With the study of doping limits (r2SCAN+rVV10, against HSE06's band edges), we obtain for hexagonal GeSb4Te7 (P-3m1) a depth of the n-type pinning level below the bottom of the conduction band of 0.53 eV and a p-type doping limit above the VBM of -0.08 eV.
With the study of doping limits (r2SCAN, against HSE06's band edges), we obtain for Au3Dy3As4 (I-43d) a depth of the n-type pinning level below the bottom of the conduction band of 0.57 eV and a p-type doping limit above the VBM of 0.09 eV.
Calculations on zinc-blende CdTe with the study of doping limits (r2SCAN, against HSE06's band edges) yield a depth of the n-type pinning level below the bottom of the conduction band of -0.43 eV and a p-type doping limit above the VBM of -0.24 eV.
Calculations on TbNaSe4 (P4/nbm) with the study of doping limits (r2SCAN, against HSE06's band edges) yield a depth of the n-type pinning level below the bottom of the conduction band of 0.81 eV.
With the study of doping limits (r2SCAN+rVV10, against HSE06's band edges), we obtain for MoTeSe (Pnnm) a depth of the n-type pinning level below the bottom of the conduction band of -1.01 eV.